{"formula": "O₂PbPt", "sg": "Cmcm", "xc": "DFT (r2SCAN)", "unit cell volume [Å³]": 300.5, "number of atoms in the cell": 16}
{"formula": "Yb2HgO4", "sg": "C2/m", "xc": "DFT (r2SCAN)", "unit cell volume (28 atoms) [Å³]": 397.0, "volume per atom [Å³]": 14.18}
{"formula": "CsHO₄SiSr", "sg": "P2₁", "xc": "r²SCANh", "unit cell volume (16 atoms) [Å³]": 286.6}
{"formula": "OsV₈", "sg": "I4/mmm", "xc": "DFT (r2SCAN)", "unit cell volume [Å³]": 238.7, "number of formula units Z": 2}
{"formula": "BiLiPtRh", "sg": "F4̄3m", "xc": "PET-OMat-S (machine-learned potential)", "unit cell volume [Å³]": 271.2, "number of atoms in the cell": 16}
{"formula": "CuLaPt", "sg": "P6₃/mmc", "xc": "DFT (PBEsol)", "unit cell volume [Å³]": 124.6, "number of atoms in the cell": 6}
{"formula": "ordered Pb₄SnSe₃Te₁.₅S₀.₅", "sg": "Pm", "xc": "SOGGA", "unit cell volume (20 atoms) [Å³]": 573.6, "volume per atom [Å³]": 28.68}
{"formula": "Lu₄NbSi₄V₃", "sg": "I4̄2m", "xc": "DFT (r2SCAN)", "remark": "doubtful", "unit cell volume [Å³]": 439.4, "number of atoms in the cell": 24}
{"formula": "AsBa₂F₂SbZn₂", "sg": "P4mm", "xc": "GAM", "unit cell volume (8 atoms) [Å³]": 195.3}
{"formula": "Nb₃TaV", "sg": "Cm", "xc": "DFT (PBEsol)", "unit cell volume [Å³]": 166.8, "number of formula units Z": 2, "volume per atom [Å³]": 16.68}
{"formula": "AuBiSn", "sg": "F4̄3m", "xc": "DFT (PBEsol)", "unit cell volume (Z = 4) [Å³]": 318.1}
{"formula": "AlB₃P₄", "sg": "Amm2", "xc": "PBEsol+D3", "unit cell volume (16 atoms) [Å³]": 217.6, "volume per atom [Å³]": 13.60}
{"formula": "As₂CuMg₂O₈", "sg": "P1̄", "xc": "DFT (PBEsol)", "unit cell volume [Å³]": 156.5, "number of atoms in the cell": 13}
{"formula": "Ni2Sc2O5", "sg": "P-1", "xc": "r²SCAN+U", "unit cell volume [Å³]": 730.1, "number of formula units Z": 8}
{"formula": "N₃Y₂Zr", "sg": "I4/mmm", "xc": "PET-OMAD-S (machine-learned potential)", "unit cell volume (12 atoms) [Å³]": 159.8}
{"formula": "Cu₂Sc", "sg": "I4/mmm", "xc": "optB88-vdW", "unit cell volume [Å³]": 90.78, "number of atoms in the cell": 6}
{"formula": "rock-salt germanium telluride", "xc": "DFT (r2SCAN)", "unit cell volume [Å³]": 210.9, "number of atoms in the cell": 8, "volume per atom [Å³]": 26.36}
{"formula": "AuH₅K₃", "sg": "I4/mcm", "xc": "DFT (r2SCAN)", "unit cell volume [Å³]": 653.8, "number of atoms in the cell": 36}
{"formula": "GaAl7P2As6", "sg": "Pm", "xc": "DFT (r2SCAN)", "unit cell volume [Å³]": 355.6, "number of atoms in the cell": 16}
{"formula": "InSc₂Zn", "sg": "Fm3̄m", "xc": "rVV10", "unit cell volume [Å³]": 334.1, "number of formula units Z": 4}
{"formula": "Cs2Br2ClF3", "sg": "P3m1", "xc": "DFT (PBEsol)", "unit cell volume [Å³]": 273.4, "number of atoms in the cell": 8}
{"formula": "Al4As3N", "sg": "Pm-3m", "xc": "PET-OMAD-S (machine-learned potential)", "unit cell volume [Å³]": 127.4, "number of formula units Z": 1}
{"formula": "4H-germanium", "xc": "PET-MAD-S 1.6 (machine-learned potential)", "unit cell volume (8 atoms) [Å³]": 184.2}
{"formula": "Cu₃PbSn₂", "sg": "R32", "xc": "PET-OMat-S (machine-learned potential)", "unit cell volume (hexagonal axes) [Å³]": 726.3, "number of formula units Z": 6, "volume per atom [Å³]": 20.18}
{"formula": "ordered Sn₀.₁₂₅Si₀.₈₇₅", "sg": "Cm", "xc": "PET-OMat-S (machine-learned potential)", "unit cell volume [Å³]": 353.2, "number of atoms in the cell": 16}
{"formula": "Cr6InP", "sg": "Pm-3", "xc": "vdW-DF-cx", "unit cell volume (Z = 1) [Å³]": 98.37}
{"formula": "magnesium chromite", "sg": "Fd3̄m", "xc": "RPBE", "unit cell volume [Å³]": 607.6, "number of formula units Z": 8}
{"formula": "ordered Cd₀.₂Hg₀.₄Zn₀.₄Se", "sg": "R3m", "xc": "hybrid DFT (HSE06)", "unit cell volume (hexagonal axes, 30 atoms) [Å³]": 803.7}
{"formula": "BaO₃Pd₂", "sg": "I4₁/amd", "xc": "DFT (r2SCAN)", "unit cell volume (24 atoms) [Å³]": 378.2}
{"formula": "FeO₆Pb₂Ru", "sg": "Fm3̄m", "xc": "MACE-MPA-0 (machine-learned potential)", "remark": "not the ground state", "unit cell volume (40 atoms) [Å³]": 508.5}
{"formula": "Ca3Mn2Si3O12", "sg": "I41/a", "xc": "r²SCAN+U", "unit cell volume (160 atoms) [Å³]": 1758}
{"formula": "CuGaMnS₃", "sg": "I4̄2d", "xc": "DFT (r2SCAN)", "unit cell volume [Å³]": 932.2, "number of atoms in the cell": 48}